## monoclinic NiFeNbO$_{4}$F$_{2}$ [Pm, No. 6]
r2SCAN+U results
formation energy: -2.4 eV per atom

## CrCo5 [C2/m], (100) surface, 11.0 Å film
DFT (PBEsol) results
remark: doubtful
density of states within about 0.2 eV of the Fermi level: 1.422 states/eV per atom
spin polarisation near the Fermi level: -41.95 %
largest spin moment on one atom: 1.393 μB

## Si$_{32.3}$Zr$_{7.6}$O$_{21.1}$N$_{39.1}$ glass
r2SCAN+rVV10 results
remark: a learned potential made the glass; this method failed its lab check; its conductivities tend to be low
Allen-Feldman thermal conductivity at 300 K: 1.01 W/(m K)
thermal diffusivity at 300 K: 0.500 mm²/s

## hexagonal Zr$_{3}$Pd$_{2}$PtAl$_{3}$ [P-62m, No. 189]
r2SCAN meta-GGA results
states at Fermi level with spin-orbit coupling: 0.30 per eV per atom